GGA-PBEsol predicts that K<sub>3</sub>Bi<sub>2</sub> (No. 15) has a unit cell volume (Z = 4) of 796.3 Å³. MACE-MPA-0+D3(BJ) (machine-learned potential) gives LiScNiSn (No. 216) a cell volume of 240.4 Å³, a number of atoms in the cell of 16 and a volume per atom of 15.03 Å³. PET-OMat-S (machine-learned potential) predicts that PbPdBN (P4/nmm) has a cell volume V (8 atoms) of 122.8 Å³. r²SCAN gives Sc6MgIr5 (Immm) a unit-cell volume of 411.1 Å³, a number of atoms in the cell of 24 and a volume per atom of 17.13 Å³. GGA-PBEsol gives ordered In<sub>0.25</sub>Al<sub>0.75</sub>P<sub>0.75</sub>As<sub>0.25</sub> (No. 156) a conventional cell volume (8 atoms) of 178.1 Å³. r²SCAN predicts that tetragonal rutile SnO<sub>2</sub> has a volume of the unit cell (6 atoms) of 72.50 Å³ and a volume per atom of 12.08 Å³. MACE-MPA-0 (machine-learned potential) gives EuMg2Sb2 (P-3m1) a unit-cell volume (Z = 1) of 148.5 Å³ and a volume per atom of 29.70 Å³. HSE gives Cu3Au-type MnNi<sub>3</sub> a unit cell volume (4 atoms) of 46.37 Å³.